We ran r2SCAN+rVV10 on K8As2Po [Immm, no. 71] and found that its Bader partial charge averaged over K sites is 0.71 e, its Bader partial charge averaged over As sites is -2.07 e and its Bader partial charge averaged over Po sites is -1.54 e. We ran DFT (r2SCAN) on Sr2Pt6SiB [R-3m, no. 166] and found that its Bader partial charge averaged over Sr sites is 1.43 e, its Bader partial charge averaged over Pt sites is -0.68 e, its Bader partial charge averaged over Si sites is 1.02 e and its Bader partial charge averaged over B sites is 0.21 e. We ran r2SCAN+rVV10 on Au3SnBi3 [R-3, no. 148] and found that its Bader partial charge averaged over Au sites is -0.69 e, its Bader partial charge averaged over Sn sites is 0.67 e and its Bader partial charge averaged over Bi sites is 0.47 e. When Y6Bi3As2Te [C2/m, no. 12] is calculated with r2SCAN+rVV10, the Bader partial charge averaged over Y sites is 1.74 e, the Bader partial charge averaged over Bi sites is -1.69 e, the Bader partial charge averaged over As sites is -1.94 e and the Bader partial charge averaged over Te sites is -1.46 e. We ran DFT (r2SCAN) on SrAuF6 [P-1, no. 2] and found that its Bader partial charge averaged over Sr sites is 1.78 e, its Bader partial charge averaged over Au sites is 1.88 e and its Bader partial charge averaged over F sites is -0.61 e. When Hf4In5Ga2 [P2/m, no. 10] is calculated with DFT (r2SCAN), the Bader partial charge averaged over Hf sites is 1.07 e, the Bader partial charge averaged over In sites is -0.51 e and the Bader partial charge averaged over Ga sites is -0.87 e. We ran r2SCAN+rVV10 on Tl2AsCl5 [I4mm, no. 107] and found that its Bader partial charge averaged over Tl sites is 0.78 e, its Bader partial charge averaged over As sites is 1.34 e and its Bader partial charge averaged over Cl sites is -0.58 e. We ran DFT (r2SCAN) on SrIr2Ga2 [Fddd, no. 70] and found that its Bader partial charge averaged over Sr sites is 1.46 e, its Bader partial charge averaged over Ir sites is -1.14 e and its Bader partial charge averaged over Ga sites is 0.41 e.